## MgS4Zn3 (Pmm2)
DFT (PBEsol) results
volume of the conventional unit cell: 160.1 Å³
number of formula units Z: 1
volume per atom: 20.01 Å³

## Hg4MgSSe4 (Cm)
PET-MAD-S 1.6 (machine-learned potential) results
unit cell volume: 566.6 Å³
number of formula units Z: 2

## ordered Rb0.5Na0.5PbAs (Cm)
r2SCAN0 results
volume of the unit cell (12 atoms): 378.3 Å³

## zinc blende mercury sulfide
DFT (PBEsol) results
conventional cell volume: 204.2 Å³
number of atoms in the cell: 8

## CuGaTe4Zn2 (I-4)
DFT (r2SCAN) results
unit cell volume (16 atoms): 447.2 Å³

## AsLiSr (P63/mmc)
DFT (PBE) results
unit cell volume (6 atoms): 143.9 Å³

## Sn3SeTe2 (C2/m)
DFT (PBEsol) results
unit cell volume (Z = 4): 702.6 Å³

## BCTi2 (Cmcm)
DFT (r2SCAN) results
cell volume V: 168.3 Å³
number of formula units Z: 4